orthorhombic bixbyite manganese(III) oxide
functional: revPBE+D3
remark: D3 may have made this false
volume of the conventional unit cell: 840.0 Å³
number of atoms in the cell: 80

scheelite holmium orthovanadate
functional: r2SCAN meta-GGA
volume of the conventional unit cell (24 atoms): 278.4 Å³

AlZnCuNi (P4mm, no. 99)
functional: DFT (PBEsol)
unit cell volume (Z = 1): 48.29 Å³
volume per atom: 12.07 Å³

Sn (Ia-3)
functional: GFN1-xTB (tight binding)
unit cell volume: 479.9 Å³
number of atoms in the cell: 16
volume per atom: 29.99 Å³

InAlP2 (P-4m2)
functional: GFN1-xTB (tight binding)
cell volume: 95.00 Å³
number of atoms in the cell: 4
volume per atom: 23.75 Å³

Cd3SeS2 (Imm2, no. 44)
functional: DFT-LDA
unit cell volume (12 atoms): 304.7 Å³

MnC2O6 (R-3, no. 148)
functional: r²SCAN+rVV10
cell volume (hexagonal axes, 27 atoms): 268.4 Å³
volume per atom: 9.942 Å³

MoSiC2 (R3m, no. 160)
functional: PET-OMAD-S (machine-learned potential)
unit cell volume (hexagonal axes): 137.2 Å³
number of formula units Z: 3
volume per atom: 11.43 Å³